First-principles data

Calculations on a Ca–Ca defect pair (CaHf–CaHf) in monoclinic HfO<sub>2</sub> with r2SCAN meta-GGA (remark: the host may rearrange around Ca_Hf–Ca_Hf(-2)) yield a metastable trap level E<sub>t</sub> − E<sub>v</sub> (2-/3-) of 1.49 eV.